{"formula": "PdHg (101) grown on OsAl2 (001)", "xc": "r²SCAN+rVV10", "shortest nearest-neighbour distance across the interface [Å]": 2.51, "interfacial dipole [eV]": 1.38}
{"formula": "tungsten ditelluride (001) grown on aluminum antimonide (110)", "xc": "r²SCAN+rVV10", "shortest nearest-neighbour distance across the interface [Å]": 3.78, "interfacial dipole [eV]": 0.00847}
{"formula": "Fm-3m LiF(100) on F-43m BP(100)", "xc": "r²SCAN+rVV10", "shortest nearest-neighbour distance across the interface [Å]": 2.84}
{"formula": "TaRu (101) grown on germanium (100)", "xc": "r²SCAN+rVV10", "shortest nearest-neighbour distance across the interface [Å]": 2.50, "interfacial dipole [eV]": 0.41}